Calculated properties

| Formula | Symmetry | Functional | Remark | Result |
|---|---|---|---|---|
| Al1 Cu2 In1 S3 Se1 | P1 | HISS | - | cell volume (8 atoms) 165.0 Å³ |
| Ag1 Br6 Na2 Pd1 | P1 | r²SCAN+rVV10 | - | unit cell volume (10 atoms) 264.3 Å³ |
| Ga2 Mo1 O5 | P2/c | DFT-r2SCAN | - | unit cell volume 337.6 Å³; number of formula units Z 4 |
| Br3 Rb1 Sn1 | Pm-3m | DFT-PBE | - | cell volume 200.6 Å³; number of formula units Z 1 |
| S1 Se1 Sn1 | P1 | PET-OMAD-S+D3(BJ) (machine-learned potential) | - | volume of the conventional unit cell 200.9 Å³; number of formula units Z 3 |
| Cd1 O4 Pb2 Zn1 | P4mm | r²SCAN+rVV10 | - | volume of the conventional unit cell (8 atoms) 127.3 Å³ |
| At1 Tl1 | Fm-3m | SOGGA | - | unit cell volume (8 atoms) 333.4 Å³ |
| awaruite (Ni3Fe) | - | DFT-r2SCAN | - | cell volume 43.39 Å³; number of atoms in the cell 4 |
| Ag1 Ga4 La1 Mg1 | P4/mmm | DFT-r2SCAN | - | volume of the unit cell 148.9 Å³; number of atoms in the cell 7 |
| Hf3 S2 Se1 Ta1 Te5 | Pm | rVV10 | - | unit-cell volume (Z = 1) 334.6 Å³ |
| Ir3 Ni1 | Pm-3m | SevenNet-l3i5 (machine-learned potential) | - | cell volume V (4 atoms) 54.53 Å³; volume per atom 13.63 Å³ |
| phenacite-type Ge3N4 | - | DFT (LDA) | - | volume of the unit cell (Z = 2) 169.3 Å³ |
| MgLaNi2Bi2 | P-3m1 | SevenNet-0 (machine-learned potential) | doubtful: it relaxed to a cell whose proportions differ from the given one's by over 8% | volume of the conventional unit cell (6 atoms) 136.3 Å³ |
| Cs1 K2 Sb1 | P-3m1 | HSE06+D3 | - | unit cell volume 343.1 Å³; number of formula units Z 2; volume per atom 42.89 Å³ |
| Cs1 I1 Se2 Si6 Te4 Zr6 | Cmcm | r²SCAN+rVV10 | - | volume of the conventional unit cell 1916 Å³; number of atoms in the cell 80; volume per atom 23.95 Å³ |
| Al1 Cu8 In7 S8 Se8 | C2 | r²SCANh | - | volume of the conventional unit cell (64 atoms) 1435 Å³ |